DFT results

Ru-Rh compound Ru$_{11}$Rh (space group Amm2, No. 38) by PET-OMat-S (machine-learned potential) => cell volume (Z = 2) 330.8 Å³
cadmium zinc oxide (Cd$_{2}$ZnO$_{3}$) (space group P$\bar{3}$m1, No. 164) by GGA-PBEsol => volume of the unit cell (6 atoms) 71.13 Å³
ytterbium(II) iodide (space group Pnma, No. 62) by CHGNet 0.3.0 (machine-learned potential) => volume of the unit cell 474.0 Å³, number of atoms in the cell 12
Mn$_{3}$Nb$_{3}$Li$_{4}$Te$_{2}$O$_{16}$ (space group Cm, No. 8) by r2SCAN meta-GGA (remark: not the ground state) => volume of the unit cell (56 atoms) 690.9 Å³
CaCs$_{2}$SiO$_{4}$ (space group Pnma, No. 62) by r2SCAN meta-GGA => cell volume (Z = 4) 606.7 Å³
1T-hafnium disulphide by PBE+D3(BJ) => volume of the conventional unit cell (Z = 1) 64.54 Å³
cesium potassium beryllium phosphide (Cs$_{2}$K$_{2}$BeP$_{2}$) (space group R$\bar{3}$m, No. 166) by LAK => unit cell volume (hexagonal axes, Z = 3) 773.6 Å³
Mo-Ir compound MoIr$_{3}$ (space group P$\bar{6}$m2, No. 187) by PET-MAD-S 1.6 (machine-learned potential) => conventional cell volume 58.28 Å³, number of atoms in the cell 4
B$_{6}$O$_{3}$N$_{4}$ (space group P$\bar{6}$2m, No. 189) by r2SCAN meta-GGA => conventional cell volume (Z = 3) 420.8 Å³
Na$_{2}$H$_{2}$OS (space group Pm, No. 6) by PBE+U => unit cell volume 89.93 Å³, number of atoms in the cell 6
zircon-type scandium vanadate by rSCAN => unit-cell volume (Z = 4) 279.9 Å³, volume per atom 11.66 Å³
Zr-Al-Pb compound Zr$_{4}$AlPb (space group P$\bar{6}$m2, No. 187) by EAM (force field) => unit-cell volume (6 atoms) 149.9 Å³
Ca-Cu-Sn compound CaCu$_{2}$Sn$_{2}$ (space group C2/m, No. 12) by MACE-MPA-0 (machine-learned potential) => unit cell volume (10 atoms) 218.0 Å³
Ac3V2N6 (space group I4/mmm) by r2SCAN meta-GGA => cell volume V 329.1 Å³, number of atoms in the cell 22, volume per atom 14.96 Å³
ScB$_{2}$N$_{3}$ (space group C2/m, No. 12) by DFT-LDA => unit cell volume (24 atoms) 255.9 Å³
AlB2-type manganese diboride by AM05 => cell volume V 22.11 Å³, number of formula units Z 1
CaBaTe$_{2}$S$_{6}$ (space group R3, No. 146) by r2SCAN+rVV10 => unit cell volume (hexagonal axes) 858.0 Å³, number of formula units Z 3
indium(III) nitride (space group F$\bar{4}$3m, No. 216) by rSCAN => unit cell volume (8 atoms) 124.8 Å³, volume per atom 15.60 Å³
MoYCaLiO$_{6}$ (space group Pc, No. 7) by r2SCAN meta-GGA => volume of the unit cell 229.2 Å³, number of formula units Z 2, volume per atom 11.46 Å³
La2NiMnO6 (space group P21/c) by r2SCAN+U => unit cell volume 233.6 Å³, number of atoms in the cell 20, volume per atom 11.68 Å³
K3La3S3Te2Se (space group Cm) by r2SCAN+SOC => unit cell volume (Z = 2) 789.2 Å³
sodium trioxovanadate(V) (space group R$\bar{3}$, No. 148) by r2SCAN meta-GGA => unit cell volume (hexagonal axes, 30 atoms) 339.6 Å³
RaAg2SiSe4 (space group I222) by r2SCAN+rVV10 => unit-cell volume 427.4 Å³, number of atoms in the cell 16
HfO2 (space group Pa-3) by OFR2 => unit cell volume 134.7 Å³, number of atoms in the cell 12